When TiWN [P3m1, No. 156] is calculated with PBEsol, the cell volume V is 35.83 Å³ and the number of atoms in the cell is 3.
When Be3Hg2ZnSe6 [P3m1] is calculated with PBEsol, the cell volume V (12 atoms) is 256.7 Å³.
We ran r²SCAN on Tl₂BaI₄ [Cmmm, No. 65] and found that its cell volume V (14 atoms) is 705.3 Å³.
When La₂AlSi [P2₁/m, No. 11] is calculated with PBEsol, the cell volume V (8 atoms) is 211.2 Å³.
When Nb8Ru3Cu5 [P4mm] is calculated with r²SCAN, the cell volume V (Z = 1) is 246.2 Å³.
When tetragonal CsReO₄ [I4₁/amd, No. 141] is calculated with r²SCAN+rVV10, the cell volume V (Z = 4) is 494.9 Å³ and the volume per atom is 20.62 Å³.
We ran PBEsol on Ga2PAs [Cm] and found that its cell volume V (16 atoms) is 341.2 Å³ and its volume per atom is 21.33 Å³.
When NaB₃O₅ [P2₁/c, No. 14] is calculated with PBE0, the cell volume V is 1216 Å³ and the number of formula units Z is 12.
When CaSi₂Sb [C2/m, No. 12] is calculated with r²SCAN, the cell volume V (Z = 4) is 414.2 Å³ and the volume per atom is 25.89 Å³.
When ordered ZnS₀.₅Se₀.₅ [P3m1, No. 156] is calculated with PET-OMAD-S (machine-learned potential), the cell volume V is 249.1 Å³, the number of atoms in the cell is 12 and the volume per atom is 20.75 Å³.
When BaZn₂Si [Pmmn, No. 59] is calculated with r²SCAN, the cell volume V is 178.5 Å³, the number of formula units Z is 2 and the volume per atom is 22.31 Å³.
When rock-salt CrN [Fm-3m] is calculated with r²SCAN (remark: not the ground state; doubtful), the cell volume V is 73.67 Å³, the number of formula units Z is 4 and the volume per atom is 9.209 Å³.